Calculated properties

compound; symmetry; method; result
KAg2AsO4; I-42m; PBE; "unit cell volume 258.7 Å³; number of atoms in the cell 16; volume per atom 16.17 Å³"
CdSiP2; Pna2_1; PET-MAD-S 1.6 (machine-learned potential); unit-cell volume (Z = 4) 341.2 Å³
β-WCl6; -; r2SCAN+rVV10; "unit-cell volume (Z = 3) 528.6 Å³; volume per atom 25.17 Å³"
Nd2OsSi2; C2/m; r2SCAN+rVV10; unit cell volume (20 atoms) 427.8 Å³
Si2B3O7N; R32; r2SCAN; "volume of the unit cell (hexagonal axes) 444.2 Å³; number of atoms in the cell 39"
Cs4RhCuC4; P-3m1; PET-OMat-S (machine-learned potential); "unit-cell volume 293.5 Å³; number of formula units Z 1"
CuZn2GaS4; I-42m; PBEsol; "volume of the unit cell 302.4 Å³; number of atoms in the cell 16"
Hf6NiIr5; Immm; r2SCAN; "unit cell volume 411.8 Å³; number of atoms in the cell 24; volume per atom 17.16 Å³"
NaLiTa2Se6; Cmmm; TPSS; "unit-cell volume 471.7 Å³; number of formula units Z 2"
Pb2HfZrO6; R3m; SevenNet-0 (machine-learned potential); "cell volume V (hexagonal axes) 448.7 Å³; number of formula units Z 3; volume per atom 14.96 Å³"
AuInSb2; Pmm2; PBEsol; unit cell volume (4 atoms) 94.04 Å³
Cr2S3Se; P3m1; PET-MAD-S 1.6+D3(BJ) (machine-learned potential); "volume of the conventional unit cell 101.7 Å³; number of formula units Z 1; volume per atom 16.94 Å³"